First-principles data

When BaSrUCoO$_6$ in F$\bar{4}$3m is calculated with HSE06, the conventional cell volume (Z = 4) is 565.4 Å³.

We ran rVV10 on BiAsSe$_3$ in R3m and found that its volume of the conventional unit cell (hexagonal axes) is 403.8 Å³ and its number of atoms in the cell is 15.

When Ba$_2$AgCuBi$_2$ in P$\bar{6}$m2 is calculated with rev-vdW-DF2, the unit cell volume (6 atoms) is 199.6 Å³ and the volume per atom is 33.26 Å³.

When Bi$_2$Sb$_2$Te$_5$Se in Pm is calculated with PET-OMAD-S+D3(BJ) (machine-learned potential), the volume of the conventional unit cell is 297.5 Å³ and the number of formula units Z is 1.